KBaFeO₃ [Cmce] was studied in r2SCAN+U, where its ω_max equals 782 1/cm, its phonon band center equals 254 1/cm, its TD derived from the average phonon frequency equals 488 K, its largest phonon band gap equals 180 1/cm, its E_ZPE equals 47.3 meV per atom and its specific isochoric heat capacity cv at T = 298 K equals 0.456 J g⁻¹ K⁻¹.
BaSi₇P₁₀ [P1] (-1.6% biaxial strain in the (001) plane) was studied in DFT-HSE06, where its calculated smallest valence-to-conduction band gap at the same k-point equals 1.467 eV, its strain-induced change in total energy equals 4.905 meV per atom and its avg. in-plane stress (+ = tension) equals -2.441 GPa.
Ga3P2As [I-4m2] was studied in DFT-HSE06, where its volume equals 21 Å³ per atom.
Ni2TaPO7 [Cm] was studied in DFT-PBEsol (remark: not the ground state; without LO-TO splitting), where its maximum zone-center phonon frequency (no LO-TO splitting) equals 1087 1/cm.
a ZnSe (100)/K₂MgH₄ (001) junction was studied in r2SCAN+rVV10 with HSE06 band edges, where its valence band discontinuity ΔEv (positive if higher in ZnSe) equals 1.15 eV and its conduction band discontinuity ΔEc (positive if higher in ZnSe) equals -1.11 eV.
HfRh4Zn2Sn [P4/mmm] was studied in DFT-r2SCAN (remark: metallic, and in good metals electrons carry most of the heat), where its Pugh ratio (K/G) equals 2.83, its longitudinal speed of sound equals 4.98 km s⁻¹, its shear wave velocity equals 2.44 km s⁻¹, its Debye-averaged speed of sound equals 2.74 km s⁻¹, its Debye characteristic temperature equals 331 K and its minimum phonon thermal conductivity equals 0.90 W/m-K.
AgPu2S4 [Fd-3m] was studied in r2SCAN+rVV10, where its net magnetization equals 1.3 μ_B/atom.
Within r2SCAN+U, MgCoBO₄ [Pnma] is found to have an electron effective mass m* of 3.20 m₀.